{"formula": "Ti₃Si₀.₂₅As₀.₇₅", "sg": "P4₂/n", "case": "randomly mixed alloy", "xc": "r2SCAN", "energy of mixing [meV/atom]": -3.1, "mixing enthalpy interaction parameter [eV per shared site]": -0.066, "net spin magnetization [μB/atom]": 0.00, "density [g cm⁻³]": 5.24, "unit-cell volume increase over the Vegard value [%]": -0.1}
{"formula": "Sn(S₁₋ₓTeₓ)₂ (x = 0.3705)", "sg": "P3̄m1", "case": "randomly mixed alloy", "xc": "r2SCAN+rVV10", "energy of mixing [meV/atom]": 40.5, "mixing enthalpy interaction parameter [eV per shared site]": 0.261, "density [g cm⁻³]": 5.16, "unit-cell volume increase over the Vegard value [%]": 3.6}
{"formula": "InVₓP₁₋ₓO₄ (x = 0.25)", "sg": "Cmcm", "case": "randomly mixed alloy", "xc": "r2SCAN", "energy of mixing [meV/atom]": 5.5, "mixing enthalpy interaction parameter [eV per shared site]": 0.177, "density [g cm⁻³]": 4.76, "unit-cell volume increase over the Vegard value [%]": -0.1}
{"formula": "ScPd₂Sn₀.₂₅Al₀.₇₅", "sg": "Fm3̄m", "case": "randomly mixed alloy", "xc": "r2SCAN", "energy of mixing [meV/atom]": -0.9, "mixing enthalpy interaction parameter [eV per shared site]": -0.019, "density [g cm⁻³]": 7.82, "unit-cell volume increase over the Vegard value [%]": 0.1}
{"formula": "Ag1.25Cu0.75ZnSiS4", "sg": "Pc", "case": "random alloy", "xc": "r2SCAN", "energy of mixing [meV/atom]": 10.9, "mixing enthalpy interaction parameter [eV per shared site]": 0.186, "density [g cm⁻³]": 4.26, "unit-cell volume increase over the Vegard value [%]": -0.1}
{"formula": "Bi₂O₂Te₀.₈₇₅Se₀.₁₂₅", "sg": "I4/mmm", "case": "randomly mixed alloy", "xc": "r2SCAN", "energy of mixing [meV/atom]": 2.0, "mixing enthalpy interaction parameter [eV per shared site]": 0.093, "density [g cm⁻³]": 9.37, "unit-cell volume increase over the Vegard value [%]": 0.6}
{"formula": "GeₓSn₁₋ₓTe (x = 0.244)", "sg": "Fm3̄m", "case": "randomly mixed alloy", "xc": "r2SCAN+rVV10", "remark": "The cell didn't keep the structure that is given, since the atoms of one kind of site moved 0.12 Å together, so its values are those of a distorted form", "energy of mixing [meV/atom]": 5.5, "mixing enthalpy interaction parameter [eV per shared site]": 0.060, "density [g cm⁻³]": 6.31, "unit-cell volume increase over the Vegard value [%]": 2.2}
{"formula": "CdSnₓSi₁₋ₓAs₂ (x = 0.5)", "sg": "I4̄2d", "case": "randomly mixed alloy", "xc": "r2SCAN+rVV10", "energy of mixing [meV/atom]": 9.9, "mixing enthalpy interaction parameter [eV per shared site]": 0.159, "density [g cm⁻³]": 5.41, "unit-cell volume increase over the Vegard value [%]": -0.1}
{"formula": "AgInₓAl₁₋ₓTe₂ (x = 0.75)", "sg": "I4̄2d", "case": "randomly mixed alloy", "xc": "r2SCAN+rVV10", "energy of mixing [meV/atom]": 2.0, "mixing enthalpy interaction parameter [eV per shared site]": 0.042, "density [g cm⁻³]": 5.80, "unit-cell volume increase over the Vegard value [%]": 0.0}
{"formula": "Te(O₁₋ₓSₓ)₂ (x = 0.25)", "sg": "P4₁2₁2", "case": "randomly mixed alloy", "xc": "r2SCAN", "remark": "The cell didn't keep the structure that is given, since its atoms moved up to 1.8 Å from their sites, so its values are those of a distorted form", "energy of mixing [meV/atom]": 66.7, "mixing enthalpy interaction parameter [eV per shared site]": 0.533, "density [g cm⁻³]": 4.69, "unit-cell volume increase over the Vegard value [%]": 11.5}
{"formula": "(GdₓY₁₋ₓ)₂Ti₂O₇ (x = 0.25)", "sg": "Fd3̄m", "case": "randomly mixed alloy", "xc": "r2SCAN", "energy of mixing [meV/atom]": 0.1, "mixing enthalpy interaction parameter [eV per shared site]": 0.002, "net spin magnetization [μB/atom]": 0.00, "density [g cm⁻³]": 5.39, "unit-cell volume increase over the Vegard value [%]": 0.0}
{"formula": "ScGe₁₋ₓSiₓ (x = 0.5)", "sg": "Cmcm", "case": "randomly mixed alloy", "xc": "r2SCAN", "energy of mixing [meV/atom]": 5.3, "mixing enthalpy interaction parameter [eV per shared site]": 0.043, "density [g cm⁻³]": 4.26, "unit-cell volume increase over the Vegard value [%]": -0.1}
{"formula": "YNiSb₁₋ₓBiₓ (x = 0.257)", "sg": "F4̄3m", "case": "randomly mixed alloy", "xc": "r2SCAN", "energy of mixing [meV/atom]": 0.9, "mixing enthalpy interaction parameter [eV per shared site]": 0.014, "density [g cm⁻³]": 7.53, "unit-cell volume increase over the Vegard value [%]": 0.0}
{"formula": "Cu₂Ti₀.₂₅La₀.₇₅In", "sg": "Fm3̄m", "case": "randomly mixed alloy", "xc": "r2SCAN", "energy of mixing [meV/atom]": 4.9, "mixing enthalpy interaction parameter [eV per shared site]": 0.105, "density [g cm⁻³]": 7.82, "unit-cell volume increase over the Vegard value [%]": 1.6}
{"formula": "Lu₂Ru₀.₇₅Ti₁.₂₅O₇", "sg": "Fd3̄m", "case": "randomly mixed alloy", "xc": "r2SCAN", "energy of mixing [meV/atom]": 9.1, "mixing enthalpy interaction parameter [eV per shared site]": 0.213, "density [g cm⁻³]": 7.89, "unit-cell volume increase over the Vegard value [%]": 0.1}
{"formula": "AgInSeS", "sg": "I4̄2d", "case": "randomly mixed alloy", "xc": "r2SCAN+rVV10", "energy of mixing [meV/atom]": 2.5, "mixing enthalpy interaction parameter [eV per shared site]": 0.020, "density [g cm⁻³]": 5.37, "unit-cell volume increase over the Vegard value [%]": -0.3}